Calculated properties

Crystal; Space group; Case; Functional; Result; experimental value
Sr₅Mg₄Ga; P4/mmm; -; DFT-r2SCAN; "elastic shear modulus 14.9 GPa; Young's modulus 36.7 GPa; Poisson's ratio 0.23; density ρ 2.86 g/cm^3; inverse volume compressibility 22.8 GPa; universal anisotropic index 1.6"; -
Mg₄GeS₆; Cc; -; DFT-r2SCAN; "elastic shear modulus 20.2 GPa; Young's modulus 51.7 GPa; Poisson's ratio 0.28; density ρ 2.47 g/cm^3; inverse volume compressibility 38.6 GPa; universal anisotropic index 0.30"; -
TaFeB; P6̄2m; -; DFT-r2SCAN; "elastic shear modulus 187 GPa; Young's modulus 453 GPa; Poisson's ratio 0.21; density ρ 12.5 g/cm^3; inverse volume compressibility 263 GPa; universal anisotropic index 0.18"; -
Li3Mg2NbO6; Fddd; -; DFT-r2SCAN; "elastic shear modulus 92 GPa; Young's modulus 221 GPa"; -
Fe₂CrSe₄; P1̄; -; DFT-r2SCAN; "elastic shear modulus 29.6 GPa; Young's modulus 75.4 GPa; Poisson's ratio 0.27; density ρ 5.78 g/cm^3; inverse volume compressibility 50.6 GPa; universal anisotropic index 1.1"; -
Ta3Sn; P4/nmm; -; DFT-r2SCAN; "elastic shear modulus 56 GPa; Young's modulus 150 GPa"; -
YPd₄Sn₃; Pm; -; DFT-r2SCAN; "elastic shear modulus 30.4 GPa; Young's modulus 83.7 GPa; Poisson's ratio 0.38; density ρ 9.32 g/cm^3; inverse volume compressibility 111 GPa; universal anisotropic index 0.53"; -
Sc9Mg3O2; P-3m1; -; DFT-r2SCAN; "elastic shear modulus 49.8 GPa; Young's modulus 122 GPa; Poisson's ratio 0.22; density ρ 3.04 g/cm^3; inverse volume compressibility 72.5 GPa; universal anisotropic index 0.62"; -
C₁₀H₂₈ClN₅O₁₁S; C2; -; r²SCAN+rVV10; "elastic shear modulus 7.9 GPa; Young's modulus 21.1 GPa; Poisson's ratio 0.34; density ρ 1.63 g/cm^3; inverse volume compressibility 19.8 GPa; universal anisotropic index 1.2"; -
CuGeSbO₅; C2/c; -; DFT-r2SCAN; "elastic shear modulus 58.5 GPa; Young's modulus 152 GPa; Poisson's ratio 0.30; density ρ 5.90 g/cm^3; inverse volume compressibility 118 GPa; universal anisotropic index 0.69"; -
cubic cesium tin triiodide; -; -; r²SCAN+rVV10; "elastic shear modulus 9.8 GPa; Young's modulus 25.2 GPa; Poisson's ratio 0.28; density ρ 4.51 g/cm^3; inverse volume compressibility 19.1 GPa; universal anisotropic index 2.3"; -
ScNi₄Au; F4̄3m; -; DFT-r2SCAN; "elastic shear modulus 85 GPa; Young's modulus 219 GPa"; -
HfTiFe2Co2Al2; P-4m2; -; DFT-r2SCAN; "elastic shear modulus 141 GPa; Young's modulus 341 GPa; Poisson's ratio 0.21; density ρ 8.38 g/cm^3; inverse volume compressibility 199 GPa; universal anisotropic index 0.00"; -
Cu3CdMnSbO6; C2; -; r²SCAN+U; "elastic shear modulus 35 GPa; Young's modulus 97 GPa"; -
Ca₃Ni₆PdB₂; R3̄m; -; DFT-r2SCAN; "elastic shear modulus 56.4 GPa; Young's modulus 145 GPa; Poisson's ratio 0.29; density ρ 6.09 g/cm^3; inverse volume compressibility 114 GPa; universal anisotropic index 0.23"; -
TiNi₂ZnAl₄; I4/mmm; -; DFT-r2SCAN; "elastic shear modulus 87.0 GPa; Young's modulus 215 GPa; Poisson's ratio 0.23; density ρ 5.20 g/cm^3; inverse volume compressibility 134 GPa; universal anisotropic index 0.13"; -
SrIrAl₉; P6₃/mmc; -; DFT-r2SCAN; "elastic shear modulus 34.3 GPa; Young's modulus 90.1 GPa; Poisson's ratio 0.32; density ρ 4.25 g/cm^3; inverse volume compressibility 77.9 GPa; universal anisotropic index 1.5"; -
Ni₈Zn₂Sn; C2/m; -; DFT-r2SCAN; "elastic shear modulus 70.7 GPa; Young's modulus 188 GPa; Poisson's ratio 0.33; density ρ 9.32 g/cm^3; inverse volume compressibility 184 GPa; universal anisotropic index 1.2"; -
Lu₅YN₄; R3̄m; -; DFT-r2SCAN; "elastic shear modulus 58 GPa; Young's modulus 149 GPa"; -
CaNi₄Bi₁₂; Im3̄; -; r²SCAN+rVV10; "elastic shear modulus 23.8 GPa; Young's modulus 64.3 GPa; Poisson's ratio 0.35; density ρ 10.4 g/cm^3; inverse volume compressibility 71.1 GPa; universal anisotropic index 0.87"; -
BaInCrF₆; P3m1; -; r²SCAN+U; "elastic shear modulus 20.4 GPa; Young's modulus 53.5 GPa; Poisson's ratio 0.32; density ρ 5.18 g/cm^3; inverse volume compressibility 46.6 GPa; universal anisotropic index 0.18"; -
CaRuO₄; I4₁/amd; -; DFT-r2SCAN; "elastic shear modulus 25.4 GPa; Young's modulus 68.6 GPa; Poisson's ratio 0.35; density ρ 3.85 g/cm^3; inverse volume compressibility 75.7 GPa; universal anisotropic index 2.0"; -
rhombohedral yttrium oxyfluoride; R3̄m; -; DFT-r2SCAN; "elastic shear modulus 69.5 GPa; Young's modulus 180 GPa; Poisson's ratio 0.29; density ρ 5.23 g/cm^3; inverse volume compressibility 146 GPa; universal anisotropic index 0.60"; density = 5.23 g/cm³ (rhombohedral, powder, X-ray density, X-ray diffraction)
SrCa₃Cu; P2₁/m; -; DFT-r2SCAN; "elastic shear modulus 6.7 GPa; Young's modulus 17.6 GPa; Poisson's ratio 0.32; density ρ 2.32 g/cm^3; inverse volume compressibility 15.8 GPa; universal anisotropic index 2.0"; -
Ca₄Cu₃Ge; Pmm2; -; DFT-r2SCAN; "elastic shear modulus 22.4 GPa; Young's modulus 57.2 GPa; Poisson's ratio 0.27; density ρ 3.64 g/cm^3; inverse volume compressibility 42.0 GPa; universal anisotropic index 0.36"; -
Cr₂C (dichromium carbide); P3̄m1; spin-unpolarized; DFT-r2SCAN; "elastic shear modulus 162 GPa; Young's modulus 405 GPa"; -
BiSbPo; P3m1; -; r²SCAN+rVV10; "elastic shear modulus 22 GPa; Young's modulus 56 GPa"; -
MoMnCo2; P4/mmm; -; DFT-r2SCAN; "elastic shear modulus 104 GPa; Young's modulus 266 GPa; Poisson's ratio 0.28; density ρ 8.74 g/cm^3; inverse volume compressibility 200 GPa; universal anisotropic index 0.26"; -
Mg₄Ga₂N; I4₁/amd; -; DFT-r2SCAN; "elastic shear modulus 62 GPa; Young's modulus 146 GPa"; -
Sc₄MgNi; F4̄3m; -; DFT-r2SCAN; "elastic shear modulus 23.6 GPa; Young's modulus 63.2 GPa; Poisson's ratio 0.34; density ρ 3.37 g/cm^3; inverse volume compressibility 66.4 GPa; universal anisotropic index 0.37"; -
Co3Ni; Pmmn; -; DFT-r2SCAN; "elastic shear modulus 112 GPa; Young's modulus 288 GPa; Poisson's ratio 0.29; density ρ 9.23 g/cm^3; inverse volume compressibility 229 GPa; universal anisotropic index 0.17"; -
Mg₃Rh; P6₃cm; -; DFT-r2SCAN; "elastic shear modulus 29.1 GPa; Young's modulus 76.7 GPa; Poisson's ratio 0.32; density ρ 3.96 g/cm^3; inverse volume compressibility 71.0 GPa; universal anisotropic index 0.19"; -